Q: What does r2SCAN give for Mn2NiRhN (P4/mmm)?
A: The ⟨V_Bader⟩(Mn) is 9.8 Å³, the ⟨V_Bader⟩(Ni) is 10.7 Å³, the ⟨V_Bader⟩(Rh) is 18.8 Å³ and the ⟨V_Bader⟩(N) is 8.6 Å³.

Task: estimate the r2SCAN result for CoGaMnSe4 (#91).
Answer: ⟨V_Bader⟩(Co) 10.7 Å³, ⟨V_Bader⟩(Mn) 11.6 Å³, ⟨V_Bader⟩(Ga) 15.7 Å³ and ⟨V_Bader⟩(Se) 26.5 Å³

Task: estimate the r²SCAN+U result for BaCl6KU (#163).
Answer: ⟨V_Bader⟩(K) 22.9 Å³, ⟨V_Bader⟩(Ba) 28.4 Å³, ⟨V_Bader⟩(U) 21.9 Å³ and ⟨V_Bader⟩(Cl) 38.5 Å³

Q: What does r2SCAN give for Ca4GeInN2 (#38)?
A: The ⟨V_Bader⟩(Ca) is 14.1 Å³, the ⟨V_Bader⟩(In) is 34.3 Å³, the ⟨V_Bader⟩(Ge) is 34.7 Å³ and the ⟨V_Bader⟩(N) is 20.1 Å³.

Q: What does r2SCAN give for Ca3Ir2Zn3 (Pnma)?
A: The ⟨V_Bader⟩(Ca) is 14.7 Å³, the ⟨V_Bader⟩(Ir) is 31.2 Å³ and the ⟨V_Bader⟩(Zn) is 21.1 Å³.

Task: estimate the r²SCAN+rVV10 result for CuSb6O8(SO4)2 (P-1).
Answer: ⟨V_Bader⟩(Cu) 12.0 Å³, ⟨V_Bader⟩(Sb) 19.0 Å³, ⟨V_Bader⟩(O) 14.4 Å³ and ⟨V_Bader⟩(S) 3.6 Å³

Task: estimate the r²SCAN+rVV10 result for CsBiCl14 (P1).
Answer: ⟨V_Bader⟩(Cs) 38.1 Å³, ⟨V_Bader⟩(Bi) 22.1 Å³ and ⟨V_Bader⟩(Cl) 29.5 Å³

Task: estimate the r2SCAN result for ordered Ge0.5Si0.5 (#4).
Answer: ⟨V_Bader⟩(Ge) 22.8 Å³ and ⟨V_Bader⟩(Si) 19.9 Å³

Task: estimate the r2SCAN result for ordered NbVGe0.5Si0.5 (#99).
Answer: ⟨V_Bader⟩(Nb) 15.4 Å³, ⟨V_Bader⟩(V) 11.2 Å³, ⟨V_Bader⟩(Ge) 18.8 Å³ and ⟨V_Bader⟩(Si) 17.9 Å³

Task: estimate the r²SCAN+U result for LaMoO4 (#125).
Answer: ⟨V_Bader⟩(La) 17.7 Å³, ⟨V_Bader⟩(Mo) 11.0 Å³ and ⟨V_Bader⟩(O) 13.8 Å³

Q: What does r2SCAN give for BaIrNiZn (#160)?
A: The ⟨V_Bader⟩(Ba) is 28.3 Å³, the ⟨V_Bader⟩(Ni) is 15.8 Å³, the ⟨V_Bader⟩(Ir) is 27.6 Å³ and the ⟨V_Bader⟩(Zn) is 15.6 Å³.

Task: estimate the r2SCAN result for IInO6Sr2 (#12).
Answer: ⟨V_Bader⟩(Sr) 16.8 Å³, ⟨V_Bader⟩(In) 11.5 Å³, ⟨V_Bader⟩(I) 12.5 Å³ and ⟨V_Bader⟩(O) 14.2 Å³

Task: estimate the r²SCAN+U result for CuF8Ni2Sr (#65).
Answer: ⟨V_Bader⟩(Sr) 16.4 Å³, ⟨V_Bader⟩(Cu) 9.0 Å³, ⟨V_Bader⟩(Ni) 9.5 Å³ and ⟨V_Bader⟩(F) 14.2 Å³

Q: What does r²SCAN+rVV10 give for SrAg2Se2 (P-3m1)?
A: The ⟨V_Bader⟩(Ag) is 21.5 Å³, the ⟨V_Bader⟩(Sr) is 18.7 Å³ and the ⟨V_Bader⟩(Se) is 30.0 Å³.

Q: What does r2SCAN give for AsCNbV (#186)?
A: The ⟨V_Bader⟩(Nb) is 12.3 Å³, the ⟨V_Bader⟩(V) is 8.9 Å³, the ⟨V_Bader⟩(C) is 11.7 Å³ and the ⟨V_Bader⟩(As) is 19.5 Å³.

Task: estimate the r2SCAN result for Cs2In3 (#139).
Answer: ⟨V_Bader⟩(Cs) 42.5 Å³ and ⟨V_Bader⟩(In) 39.6 Å³